- SrPd2SnP in I4mm: PET-OMAD-S (machine-learned potential) shear modulus (VRH average) 32.20 GPa, Hill Young's modulus EH 85.72 GPa, elastic stiffness c11 135.7 GPa, elastic stiffness c12 41.14 GPa, elastic stiffness c13 72.43 GPa, elastic stiffness c33 119.9 GPa